Calculated properties

rev-vdW-DF2 run on LaAu [Pnma] finished: volume of the conventional unit cell = 217.3 Å³, number of formula units Z = 4